{"compound": "Y8AgGe3Te4", "space_group": "R-3m", "method": "r2SCAN+rVV10", "formation enthalpy [eV/atom]": -1.27}
{"compound": "MgCu2O3", "space_group": "Pmmn", "system": "-1% uniaxial strain along [100]", "method": "PET-OMAD-S (machine-learned potential)", "E_strain [meV/atom]": 0.818, "σ (uniaxial, tension positive) [GPa]": -2.627}
{"compound": "FeNi3Pt", "space_group": "P-1, triclinic", "method": "r2SCAN + spin-orbit coupling", "orbital moment per Fe atom for M ∥ [1 0.14 −0.30] [μ_B]": 0.053, "orbital moment per Pt atom for M ∥ [1 0.14 −0.30] [μ_B]": 0.086, "orbital moment per Fe atom for M ∥ [−0.13 1 0.23] [μ_B]": 0.049, "orbital moment per Pt atom for M ∥ [−0.13 1 0.23] [μ_B]": 0.089}
{"compound": "KTa11B4Bi2", "space_group": "Pmmm", "method": "DFT (r2SCAN)", "volumetric mass density [g/cm^3]": 13.65, "formation energy ΔEcp relative to the most competing phases [meV/atom]": 84, "cohesive energy [eV/atom]": 6.93, "density of states at the Fermi energy [per eV per atom]": 0.38}
{"compound": "amorphous Si52Al48 oxynitride with 35% N", "method": "r2SCAN with HSE06's shift", "remark": "a learned potential made the glass", "computed Tauc gap [eV]": 5.374, "index of refraction at 633 nm": 1.746}
{"compound": "BiInSe3", "space_group": "Cmc21, orthorhombic", "method": "r2SCAN+rVV10", "electron effective mass me* along the a direction [mₑ]": 0.19, "electron effective mass along b [mₑ]": 0.40, "effective electron mass in the c direction [mₑ]": 0.61}
{"compound": "Fe", "space_group": "P6/mmm", "system": "(11-20) surface, 5.7 Å film", "method": "PBEsol+DMFT", "maximum PM-phase persistent d-shell moment [μ_B]": 1.641, "maximum equal-time d-shell moment [μ_B]": 2.332, "mass enhancement m*/m": 3.239}
{"compound": "ferroelectric orthorhombic HfO2(110)/YFeO3(100) interface", "method": "r2SCAN+rVV10 with HSE06 band edges", "VBM of the film relative to the substrate [eV]": -0.40, "CBM of the film relative to the substrate [eV]": 2.01}
{"compound": "K2AgSb3O9", "space_group": "Pn-3, cubic", "system": "V_Ag defect", "method": "r2SCAN with HSE06 band edges", "remark": "further charges may be stable", "number of unpaired electrons per defect of charge 0": 1, "number of unpaired electrons per defect of charge -1": 0.00}
{"compound": "HfZrNbN3", "space_group": "P-6m2", "method": "optB86b-vdW", "remark": "doubtful: it includes the strain energy of another functional's geometry", "formation enthalpy [eV/atom]": -1.69}
{"compound": "C12H10N2S6", "space_group": "P-1, triclinic", "method": "r2SCAN+rVV10", "E above hull [meV/atom]": 314, "cohesive energy [eV/atom]": 4.65, "volumetric mass density [g/cm^3]": 1.64}
{"compound": "Sc2HfN2", "space_group": "Immm, orthorhombic", "method": "DFT-PBEsol", "wavenumber of the lowest-lying optical phonon at the Brillouin zone centre (negative if imaginary) [cm⁻¹]": 160.4}
{"compound": "Ca(OH)At", "space_group": "C2/m, monoclinic", "method": "r2SCAN shifted to the HSE06 gap + spin-orbit coupling", "589 nm refractive index for polarization 10° off the c-axis": 2.06, "refractive index n along [010] at λ = 589 nm": 2.09, "refractive index at 589 nm in a direction 29° from the a axis": 2.11}
{"compound": "Cu2BeSnTe4", "space_group": "I-4, tetragonal", "method": "HSE06 + spin-orbit coupling", "Seebeck coefficient S (undoped, DOS scattering, 300 K) [μV/K]": 148, "Seebeck coefficient S (undoped, DOS scattering, 600 K) [μV/K]": -12, "Seebeck coefficient S (undoped, DOS scattering, 900 K) [μV/K]": -11}
{"compound": "C13H11NO3S", "space_group": "P-1", "method": "r2SCAN+rVV10", "unsigned quadrupole coupling constant (QCC) of S [MHz]": 9.94, "highest ν_NQR(S) [MHz]": 5.02}
{"compound": "Pd3Zn", "space_group": "Pmmm, orthorhombic", "system": "fixed Rh3Zn cell", "method": "DFT-PBEsol", "average Fermi velocity [10⁵ m/s]": 3.452, "direction-averaged Drude plasma frequency [eV]": 5.702, "direction-averaged ρλ [10⁻¹⁶ Ω m²]": 8.564}